Calculated properties

CsPd₄Se₂Cl₄ [No. 119] by DFT-r2SCAN => V/N 31 A^3/atom
Ba₂LaIrO₆ [No. 84] by DFT-r2SCAN => average atomic basin volume of barium from Bader analysis 23.7 Å³, average atomic basin volume of lanthanum from Bader analysis 17.3 Å³, average atomic basin volume of iridium from Bader analysis 11.1 Å³, average atomic basin volume of oxygen from Bader analysis 13.6 Å³
ReCr₂O₆(100) slab [No. 136], 4.5 Å slab by r2SCAN+rVV10 => magnetization M 0.8 μB/atom
Si2(CN2)N2 [Aea2] by r2SCAN shifted to the HSE06 gap => E_onset (direct absorption, α = 1/μm) 6.00 eV, theoretical E_onset − Eg 0.23 eV, E_onset (direct absorption, α = 10/μm) 6.26 eV, direct contribution to the absorption coefficient at 589 nm 0.00 per μm, maximum theoretical PV efficiency for a 0.5-micrometer-thick absorber (direct absorption only) 0.0 %
Ca₂GaSbSe₅ [No. 36] by r2SCAN+rVV10 => first-neighbor distance r(Ga–Se) 2.35 Å, first-neighbor distance r(Sb–Se) 2.66 Å, first-neighbor distance r(Ca–Se) 2.98 Å
NaICl₂(101̄0) slab [No. 194], 7.6 Å slab by DFT (LDA) => surface ionization potential (IP) 6.2 eV
La2YRh4As3 [P-4m2] by DFT-r2SCAN => free-carrier plasma frequency 1.92 eV, Fermi velocity vF (rms) 2.37 ×10⁵ m/s, electrical resistivity times electron MFP 34.2 ×10⁻¹⁶ Ω m², smallest principal plasma frequency 1.34 eV, maximum plasma frequency 2.16 eV, product of bulk resistivity and mean free path (ρ0λ) along the optimal axis 26.5 ×10⁻¹⁶ Ω m²
Sn₂Se₃S [No. 31] by r2SCAN with spin–orbit coupling => valence-band spin-splitting energy 1 meV, conduction-band spin splitting Δc 9 meV, conduction band spin splitting parameter αc 0.26 eV Å
SiSbH [P-3m1], (01-11) surface by r2SCAN+D4 => surface energy γ 0.2 J m-2
cubic HoRh(110) on top of cubic CdF₂(111) by r2SCAN+rVV10 with HSE06 band edges (remark: this method failed a lab check: a barrier's change between two metals on one substrate; 4f levels left out) => Ec − EF at the interface -0.0440 eV, EF − Ev at the interface 5.27 eV
Sr₂GaSn [No. 38] by DFT-r2SCAN => electronic DOS in a window of about ±0.2 eV centered on the Fermi energy 0.347 states/eV per atom, Fermi velocity averaged over the Fermi surface 3.925 10⁵ m/s, Drude plasma energy ħω_p averaged over directions 2.156 eV, direction-averaged ρλ 46.74 10⁻¹⁶ Ω m²
Sc₄RuAu₂Ga [No. 166] by SG4 => electronic DOS in a window of about ±0.2 eV centered on the Fermi energy 0.633 states/eV per atom
Zr₂IrPtSi₂(100) slab [No. 31], 3.9 Å slab by r2SCAN+rVV10+SOC (remark: doubtful: the average over energy may be far from the value at the Fermi level itself, and can even change the other way) => electronic DOS in a window of about ±0.2 eV centered on the Fermi energy 0.782 states/eV per atom
Nd₃UO₆Cl₃ [No. 176], temperature: 300 K by DFT-r2SCAN => cubic-to-harmonic force ratio in percent at classical thermal displacements 13, 100 × τ_4ph⁻¹/τ_total⁻¹ for heat-carrying modes 7, coherence contribution to lattice thermal conductivity in percent 23
BGO (bismuth germanate), O 1s core electrons by DFT-HSE06 => EB referred to the valence-band maximum (VBM) 527.18 eV
Ca2NBr [R-3m], at 300 K by DFT-r2SCAN => median mean free path (MFP) of heat-conducting phonons 14 nm, median group velocity vg of the heat carriers 2.9 km/s, median relaxation time of heat-carrying phonons 5.9 ps